r2SCAN+U gives SrMoO3 (P21/m) a maximum spin polarization of the current over all directions of 0.0 %, a maximal altermagnetic spin-splitting energy of 0.00 eV, an average altermagnetic spin splitting of 0.000 eV and an energy of the lowest non-altermagnetic order relative to the lowest altermagnetic order of -11.5 meV per magnetic atom.
r2SCAN predicts that hexagonal CsCoCl3 (P63/mmc, No. 194) has a maximum spin polarization of the current over all directions of 0.0 %, a maximal altermagnetic spin-splitting energy of 0.00 eV and an average altermagnetic spin splitting of 0.000 eV.
r2SCAN+U predicts that tetragonal ZnV2O4 (I41/a, No. 88) has a maximum spin polarization of the current over all directions of 0.0 %, a maximal altermagnetic spin-splitting energy of 0.00 eV, an average altermagnetic spin splitting of 0.000 eV and an energy of the lowest non-altermagnetic order relative to the lowest altermagnetic order of -2.7 meV per magnetic atom.
r2SCAN predicts that orthorhombic KZnMnF6 (Fddd, No. 70) has a maximum spin polarization of the current over all directions of 0.0 %, a maximal altermagnetic spin-splitting energy of 0.00 eV, an average altermagnetic spin splitting of 0.000 eV and an energy of the lowest non-altermagnetic order relative to the lowest altermagnetic order of -63.7 meV per magnetic atom.